Calculated properties

formula; symmetry; functional; result
CuPt-ordered Ga2PAs; R3m; r2SCAN; "unit cell volume (hexagonal axes) 257.4 Å³; number of formula units Z 3"
ScAgSn; P-6m2; MACE-MPA-0 (machine-learned potential); "conventional cell volume 64.29 Å³; number of atoms in the cell 3; volume per atom 21.43 Å³"
ScAgGaSn; Pmmm; HSE06; "conventional cell volume 78.47 Å³; number of atoms in the cell 4"
PbMo3O6(PO4)2; P21/m; r2SCAN+U; "unit-cell volume 533.6 Å³; number of formula units Z 2"